Task: estimate the HSE06 result for vulcanite CuTe.
Answer: magnetization M 0.00 μ_B/atom

Q: What does r²SCAN give for Ge2Os2Sr (I4/mmm, tetragonal)?
A: The magnetization M is 0.00 μ_B/atom.

Task: estimate the r2SCAN+rVV10 result for AgBrOPb (P4/nmm, tetragonal).
Answer: magnetization M 0.00 μ_B/atom

Task: estimate the r2SCAN+rVV10 result for La2NSb (P4/nmm, tetragonal).
Answer: magnetization M 0.00 μ_B/atom

Task: estimate the PBE result for Li3GeBO5 (P21).
Answer: magnetization M 0.00 μ_B/atom

Task: estimate the r²SCAN result for IrLi2Mg (P-43m, cubic).
Answer: magnetization M 0.00 μ_B/atom

Q: What does r²SCAN give for Hf2TcOs (Fm-3m)?
A: The magnetization M is 0.00 μ_B/atom.

Task: estimate the r²SCAN result for CdLi (Pm-3m, cubic).
Answer: magnetization M 0.00 μ_B/atom

Q: What does r²SCAN give for KSbF6 (R-3)?
A: The magnetization M is 0.00 μ_B/atom.

Q: What does r²SCAN give for La3ScO6 (R-3)?
A: The magnetization M is 0.00 μ_B/atom.

Task: estimate the HSE06 result for BiCuIn2Te2 (I-4m2, tetragonal).
Answer: magnetization M 0.00 μ_B/atom

Task: estimate the r²SCAN result for NaPd (P63/mmc, hexagonal) (remark: the magnetic order is undecided).
Answer: magnetization M 0.10 μ_B/atom

Task: estimate the r²SCAN result for CuEr2P2 (P63/mmc, hexagonal) (remark: 4f moments left out).
Answer: magnetization M 0.00 μ_B/atom

Q: What does r²SCAN give for Hg2MgS4Zn (I-4, tetragonal)?
A: The magnetization M is 0.00 μ_B/atom.

Task: estimate the r²SCAN result for NiFeF6 (R-3).
Answer: magnetization M 0.00 μ_B/atom

Q: What does r²SCAN give for LiRe2Rh3 (P-6m2)?
A: The magnetization M is 0.00 μ_B/atom.

Q: What does PBE give for FeSbTc2 (Fm-3m, cubic)?
A: The magnetization M is 0.00 μ_B/atom.

Q: What does r²SCAN give for Ba3As6P8 (C2/m)?
A: The magnetization M is 0.00 μ_B/atom.

Task: estimate the PBE result for Zr4Ir6Ge7 (Im-3m).
Answer: magnetization M 0.00 μ_B/atom

Q: What does r²SCAN give for InNi2Y (Fm-3m, cubic)?
A: The magnetization M is 0.00 μ_B/atom.

Q: What does r2SCAN+U give for 3R-AgCrO2?
A: The magnetization M is 0.00 μ_B/atom.

Task: estimate the PBE result for AlSb (Pa-3, cubic).
Answer: magnetization M 0.00 μ_B/atom

Q: What does r²SCAN give for AlGa2H18La3 (P-3, trigonal)?
A: The magnetization M is 0.00 μ_B/atom.

Task: estimate the r²SCAN result for K2Sr3Si8 (R-3m).
Answer: magnetization M 0.00 μ_B/atom